DFT results

K6OSeS (P-3m1), 2 + 2 superlattice; r2SCAN; median energy of the optical transitions: 6.311 eV
BAs(111)B [F-43m] on InSe(0001) [P63/mmc]; r²SCAN+rVV10 with HSE06 band edges; valence offset (film less substrate): 0.46 eV; conduction offset (film less substrate): 1.09 eV
PbZn3Te4 (R3m), on the lattice of HgZn3Te4; PBE0-1/3; theoretical smallest direct gap: 2.641 eV
film of YSb(100) [Fm-3m] on GeS(100) [Pnma]; r²SCAN+rVV10; shortest distance across: 2.81 Å; interface dipole: -0.25 eV
Ga8As7P (F-43m), O on P's site; r²SCAN with HSE06 band edges; transition level above valence band (+1/0): 0.73 eV; transition level below conduction band (+1/0): 0.76 eV; transition level above valence band (0/-1): 1.01 eV; transition level below conduction band (0/-1): 0.48 eV
Sr2Ir4SnSb3 (P-4m2); r2SCAN; bulk modulus: 123 GPa
TlNaCdSnS4 (I-4); r2SCAN; energy of formation: -0.8 eV per atom
La2ZrNi9 (R-3m); r2SCAN; electrons per atom (filled shells, Ni 3d): 8.8; band centre from the Fermi level (filled shells, Ni 3d): -1.93 eV
LaSnSbSe6 (P312); HSE06; theoretical smallest direct gap: 0.904 eV
LaY2Ir9 (R-3m); r2SCAN; mean Bader basin volume (La): 18.7 Å³; mean Bader basin volume (Y): 14.1 Å³; mean Bader basin volume (Ir): 18.6 Å³
Fd-3m Ge(110) on F-43m GaAs(110); r²SCAN+rVV10; work of separation: 2.10 J/m²; shortest distance across: 2.43 Å; interface dipole: 0.14 eV
CaLaPd4Sn2 (P-6m2); r2SCAN; reflectance (450 nm): 37 %; reflectance (550 nm): 38 %; reflectance (633 nm): 55 %; reflectance (650 nm): 58 %